First-principles data

crystal	symmetry	functional	cell volume per atom [Å³/atom]
K₂TiWO₆	Fm3̄m	r2SCAN+rVV10	11.8